Computed values

1. Ga8AlInAs2P8 (C2): GFN1-xTB (tight binding) cell volume 911.1 Å³, number of formula units Z 2, volume per atom 22.78 Å³
2. CeThN3H (P3m1): r²SCAN+rVV10 unit cell volume (Z = 1) 80.76 Å³, volume per atom 13.46 Å³
3. titanium(II) fluoride (Fm-3m): SevenNet-0 (machine-learned potential) unit cell volume 140.2 Å³, number of atoms in the cell 12, volume per atom 11.68 Å³
4. CsKNpCl6 (P-31c): r²SCAN+rVV10 unit cell volume 610.6 Å³, number of formula units Z 2
5. Cu2HgSnTe4 (I-42m): DFT-PBEsol unit-cell volume 471.7 Å³, number of formula units Z 2
6. La2Pt2Al (Immm): DFT-HSE06 volume of the conventional unit cell 230.1 Å³, number of formula units Z 2, volume per atom 23.01 Å³
7. CaPt2AlGa (P4/nmm): DFT-r2SCAN volume of the unit cell (Z = 2) 184.8 Å³
8. FeCrS3 (C2/m): DFT-r2SCAN unit-cell volume 370.8 Å³, number of atoms in the cell 20, volume per atom 18.54 Å³
9. Ca3Pt2Cu2Si4 (Immm): DFT-r2SCAN unit cell volume (22 atoms) 409.2 Å³, volume per atom 18.60 Å³
10. Fe3Co3Rh2 (Amm2): DFT-r2SCAN unit cell volume 197.6 Å³, number of formula units Z 2, volume per atom 12.35 Å³
11. Zr4BTe4 (C2/m): DFT-r2SCAN conventional cell volume (18 atoms) 444.8 Å³, volume per atom 24.71 Å³
12. PdAl (P213): DFT-r2SCAN cell volume V (Z = 4) 115.0 Å³
13. Ta2TcRhAs2 (P21/m): DFT-r2SCAN unit cell volume (Z = 2) 184.4 Å³, volume per atom 15.37 Å³
14. MgZnO2 (P4/mmm): SevenNet-l3i5+D3(BJ) (machine-learned potential) cell volume V 38.67 Å³, number of formula units Z 1, volume per atom 9.668 Å³
15. CaBePH (P3m1): DFT-HSE06 volume of the unit cell 53.96 Å³, number of formula units Z 1
16. La2Al3Sn (Pmm2): PET-OMat-S (machine-learned potential) volume of the conventional unit cell 156.6 Å³, number of atoms in the cell 6, volume per atom 26.10 Å³